First-principles data

Task: estimate the r²SCAN+rVV10 with HSE06 band edges result for a Cs vacancy (V$_{\mathrm{Cs}}$) in orthorhombic Cs$_{2}$Te$_{3}$ in No. 36 (Wyck. 4a, frac. coords. 0 0.08 0).
Answer: unpaired electrons (charge +1) 0.00, unpaired electrons (charge 0) 1 and unpaired electrons (charge -1) 0.00

Q: What does r²SCAN with HSE06 band edges give for an Ag-on-Ga antisite (Ag$_{\mathrm{Ga}}$) in tetragonal Ag$_{2}$GaBO$_{4}$ in No. 82?
A: The unpaired electrons (charge 0) is 2 and the unpaired electrons (charge -1) is 1.